At the PBEsol+SOC level, trigonal DyCa2O3 (P-3m1) (remark: another spin order may be lower) shows a total spin moment per formula unit of 4.43 μB.
According to DFT-PBEsol, Ti4CoPd (P4/mmm) has a total spin moment per formula unit of 0.38 μB.
At the DFT-r2SCAN level, orthorhombic Sc2TeS2 (Immm) shows a total spin moment per formula unit of 0.00 μB.
At the r²SCAN+rVV10 level, orthorhombic RuAs3O7 (Cmcm) shows a total spin moment per formula unit of 0.00 μB.
At the r²SCAN+rVV10 level, rhombohedral FeGeTe3 (R-3) (remark: the magnetic order is undecided) shows a total spin moment per formula unit of 0.00 μB.
According to r²SCAN+rVV10, cubic PdSiSe (P2_13) has a total spin moment per formula unit of 0.00 μB.
According to DFT-r2SCAN, Mn2ZnGa (I4/mmm) has a total spin moment per formula unit of 0.00 μB.
According to DFT-r2SCAN, tetragonal Ta2NaRbO6 (P4/mmm) has a total spin moment per formula unit of 0.00 μB.
At the DFT-PBE level, NaBaVS4 (I-4) shows a total spin moment per formula unit of 0.00 μB.
According to DFT-HSE06, Re3Se2Te4 (P-6m2) (remark: another spin order may be lower) has a total spin moment per formula unit of 2.22 μB.
At the DFT-PBE level, cubic PtCo (Pm-3m) (remark: another spin order may be lower) shows a total spin moment per formula unit of 2.31 μB.
At the DFT-r2SCAN level, Fe6AlSnC2 (Fm-3m) (remark: another spin order may be lower) shows a total spin moment per formula unit of 11.41 μB.
According to optB86b-vdW, hexagonal titanium dibromide (P6_3/mmc) has a total spin moment per formula unit of 0.00 μB.
According to DFT-r2SCAN, monoclinic Sn2Ti8Sb (C2/m) has a total spin moment per formula unit of 0.00 μB.
According to DFT-r2SCAN, cubic Ga12V (Im-3) (remark: another spin order may be lower) has a total spin moment per formula unit of 1.53 μB.
At the vdW-DF-cx level, orthorhombic FeCaOS (Cmc2_1) shows a total spin moment per formula unit of 0.00 μB.
According to r²SCAN+rVV10, tetragonal Hg3Ba5O (P4/mmm) has a total spin moment per formula unit of 0.00 μB.
According to DFT-r2SCAN, hexagonal InCu4Mn (P6_3mc) has a total spin moment per formula unit of 4.27 μB.
According to DFT-r2SCAN, Ti3WC4 (I4/mmm) has a total spin moment per formula unit of 0.00 μB.
According to DFT-PBE, orthorhombic SnAg2Cs2S4 (Fddd) has a total spin moment per formula unit of 0.00 μB.
According to DFT-PBEsol, hexagonal VZr2C (P6_3/mmc) (remark: another spin order may be lower) has a total spin moment per formula unit of 1.08 μB.
According to r²SCAN+rVV10, KTcAs (P4/nmm) (remark: the magnetic order is undecided) has a total spin moment per formula unit of 0.00 μB.
According to r²SCAN+rVV10, MgTiPt2Sb2 (I-42d) has a total spin moment per formula unit of 0.00 μB.
At the DFT-r2SCAN level, orthorhombic Co3Zn5Pt (Imm2) (remark: another spin order may be lower) shows a total spin moment per formula unit of 4.12 μB.
At the DFT-r2SCAN level, TiNb3 (R-3m) (remark: the magnetic order is undecided) shows a total spin moment per formula unit of 0.00 μB.
At the DFT-r2SCAN level, Ba2CuHgO4 (P4/mmm) shows a total spin moment per formula unit of 0.00 μB.
According to r²SCAN+rVV10, trigonal Al11Rb3O18 (P-3m1) has a total spin moment per formula unit of 0.00 μB.
At the r²SCAN+U level, monoclinic VTaSr2O6 (C2) shows a total spin moment per formula unit of 0.00 μB.
At the DFT-r2SCAN level, tetragonal OsK2I5Br (I4mm) (remark: another spin order may be lower) shows a total spin moment per formula unit of 2.00 μB.
At the r²SCAN+U+rVV10 level, tetragonal WRb2I2Br4 (I4/mmm) shows a total spin moment per formula unit of 0.00 μB.
According to DFT-r2SCAN, monoclinic Y3P2Se (C2/m) has a total spin moment per formula unit of 0.00 μB.
At the DFT-PBE level, Cu3MnVSb4 (P63/mmc) (remark: another spin order may be lower) shows a total spin moment per formula unit of 1.73 μB.